Computed values

Cu3SbTe4 (space group I-42m, #121), biaxially strained by +1% in the (001) plane
functional: DFT (r2SCAN)
theoretical electronic band gap: 0.00 eV

K2Na3I5 (space group C2/m, #12)
functional: r2SCAN+rVV10
E_hull: 33 meV per atom
cohesive energy: 2.78 eV atom⁻¹
density: 3.44 g/cc
spin-orbit-corrected formation energy per atom: -1.513 eV atom⁻¹

ZnGa3Al4 (space group Imm2)
functional: DFT (r2SCAN)
formation enthalpy: 0.10 eV atom⁻¹

NaSrInCl6 (space group P-31c, #163)
functional: r2SCAN+rVV10
⟨q_Bader⟩(Na): 0.90 e
⟨q_Bader⟩(Sr): 1.64 e
⟨q_Bader⟩(In): 1.75 e
⟨q_Bader⟩(Cl): -0.71 e

Ba4PtSBr2 (space group P2/m, #10)
functional: r2SCAN+rVV10
resistivity × MFP, worst axis: 337 ×10⁻¹⁶ Ω m²
degree of spin polarization of the current: 38 %

Magnéli phase V6O11
functional: hybrid DFT (HSE06)
theoretical minimum direct energy gap: 1.55 eV

W2MoNiB3 (space group Cmcm, #63)
functional: DFT (r2SCAN)
g(EF): 0.29 per eV per atom

BaCa2Zn (space group P4/mmm)
functional: DFT (r2SCAN)
magnetic moment: 0.00 μ_B/atom

trigonal SrSb2O6 (10-11)/cubic BaF2 (110)
functional: r2SCAN+rVV10 with HSE06 band edges
valence band offset ΔEv (positive if lower in BaF2): 1.37 eV
conduction band offset ΔEc (positive if lower in BaF2): -2.60 eV

Ta2WB2 (space group P4/mbm, #127)
functional: DFT (r2SCAN)
real relative permittivity (n² − k²) at 633 nm: 3.3
imaginary part of the dielectric function at 633 nm: 26

Sr3BiAlO6 (space group P2_1/c, #14), T = 300 K
functional: DFT (r2SCAN)
frequency at 50% cumulative lattice thermal conductivity: 51 cm-1
frequency at 90% cumulative lattice thermal conductivity: 415 cm-1

Sc2Ni2Pt (space group P4/mbm, #127)
functional: DFT (r2SCAN)
imaginary part of the interband dielectric function at 3 eV: 13
imaginary part of the interband dielectric function at 5 eV: 9.2